We ran r²SCAN on ScZrZn2 (space group P4/mmm) and found that its bare plasma frequency ωpl is 3.39 eV, its root-mean-square Fermi velocity is 3.57 ×10⁵ m/s, its product of resistivity and mean free path is 17.6 ×10⁻¹⁶ Ω m², its min. plasma freq. is 3.04 eV, its ħω_p (max) is 3.55 eV and its ρλ along the most favorable axis is 16.6 ×10⁻¹⁶ Ω m². When Ag2HgSnTe4 (space group I-42m) is calculated with Boltzmann equation in r²SCAN+rVV10 (remark: without scattering by electrons), the lattice thermal conductivity anisotropy ratio κ_max/κ_min at 300 K (BTE, r2SCAN) is 1.01, the minimum principal component of κph(300 K) from the BTE at the r²SCAN level is 0.70 W/m-K and the direction-averaged lattice thermal conductivity κL at 300 K from dispersion-corrected r2SCAN is 0.707 W/m-K. When ScRu2Al10 (space group Cmcm) is calculated with r²SCAN, the ⟨ε2^inter⟩ (800–2500 nm) is 35. We ran r²SCAN on Li4CrHf3S8 (space group R-3m) and found that its DOS at EF with SOC is 0.36 per eV per atom and its cohesion energy calculated with SO coupling is 4.80 eV per atom. When a Se monovacancy (VSe) in Bi2(SeO3)2(SeO4) (space group C2/c) (Wyckoff position 8f (0.13, 0.43, 0.47)) is calculated with r²SCAN with HSE06 band edges (remark: further charges may be stable), the double donor level (1+/2+) above Ev is 0.39 eV and the double donor level (1+/2+) below Ec is 4.60 eV. We ran r²SCAN on Ba2Pt6ZnAs (space group C2/m) and found that its average net Bader charge per Ba atom is 1.38 e, its average net Bader charge per Pt atom is -0.57 e, its average net Bader charge per Zn atom is 0.45 e and its average net Bader charge per As atom is 0.18 e. When Cs2TaNiS4 (space group C2/c) is calculated with r²SCAN+rVV10 (remark: the magnetic order is undecided), the site magnetic moment (max.) is 0.84 μ_B, the magnetic polarization J is 0.05 T and the FM stabilisation energy against the most favourable competing order is 0.0 meV per magnetic atom. We ran G₀W₀@r²SCAN on Rb2CaSiO4 (space group I-4) (start: r²SCAN) and found that its min. Eg^dir (G0W0, r2SCAN start) is 6.35 eV and its minimum direct gap minus fundamental gap from G0W0 on top of r2SCAN is 0.00 eV. We ran PET-OMat-S (machine-learned potential) on Pb3ZnS4 (space group P4/mmm) (in the Pb3SnS4 lattice) and found that its lowest zone-center optical phonon frequency (negative if imaginary) is -148.6 1/cm. We ran r²SCAN shifted to the HSE06 gap on Ag5SbS4 (space group Cmc21) and found that its refractive index na at 589 nm is 3.27, its RI at 589 nm (along b) is 3.26 and its refractive index nc at 589 nm is 3.27. We ran r²SCAN+rVV10 shifted to the HSE06 gap on Tl3PrTm2Se6 (space group C2/m) and found that its refractive index extrapolated to infinite wavelength is 2.74, its ε∞ is 7.51, its index of refraction at 589 nm is 3.00, its long-wavelength Δn is 0.083, its Δn at 589 nm is 0.106 and its photon energy hν at the 1 per micron onset of direct absorption is 2.78 eV. We ran r²SCAN + spin-orbit coupling on Bi2Se2IBr (space group P3m1) and found that its valence-band spin-splitting energy is 110 meV, its spin splitting of the conduction band is 260 meV and its spin-splitting parameter α of the conduction band is 2.1 eV Å. When iron trialuminide (space group P42/mnm) (for T = 300 K) is calculated with r²SCAN, the phonon frequency below which 50% of the heat is carried for a grain size of 100 nm is 110 1/cm and the phonon frequency below which 90% of the heat is carried for a grain size of 100 nm is 261 1/cm. When a HoS(100) [Fm-3m]/Y3Ge5(001) [Fdd2] junction is calculated with r²SCAN+rVV10, the work of interfacial separation is 1.28 J/m^2, the shortest interatomic distance across the interface is 2.79 Å and the V_CPD is -1.96 eV. We ran r²SCAN on Ba2CaPdO6 (space group Fm-3m) and found that its average net Bader charge per Ba atom is 1.60 e, its average net Bader charge per Ca atom is 1.55 e, its average net Bader charge per Pd atom is 1.73 e and its average net Bader charge per O atom is -1.08 e. We ran r²SCAN+rVV10 on Sr3GeAs4 (space group Pnma) and found that its E(VB) − E(VB−1) is 0.00 eV. When Ca2CoVO6 (space group P21/m) is calculated with r²SCAN+U, the hole effective mass along the b axis is 0.54 m_0, the hole effective mass at 3° from the c axis is 4.1 m_0 and the effective hole mass along a direction tilted 3° from the normal to the b–c plane is 10 m_0. We ran r²SCAN on Ca2BiGaS5 (space group Cmc21) (6 GPa) and found that its effective mass of electrons is 0.31 m_0. We ran GGA-PBEsol on Zr2TiGa2 (100) (space group P4/mbm) (t_film = 7.0 Å) and found that its net magnetic moment μ is 0.39 μB/atom. We ran AM05 on RhPt2Sn2 (space group P-3m1) and found that its D(E) averaged from about 0.2 eV below to about 0.2 eV above EF is 0.563 states/eV per atom. When CoFe2(PO4)3 (space group R-3c) is calculated with r²SCAN+U and HSE06, the total (electronic + ionic) dielectric constant is 12.8. We ran r²SCAN+D3(BJ) on ScInTe3 (space group Cmc21) and found that its enthalpy of formation is -0.92 eV per atom. When GaAl2P3 (space group Cmc21) is calculated with HSE, the computed Eg is 2.50 eV. We ran HSE on InPd4BiSb2 (space group Cm) (ordered variant in Cm) (remark: doubtful: it includes the strain energy of another functional's geometry) and found that its enthalpy of formation is -0.57 eV per atom.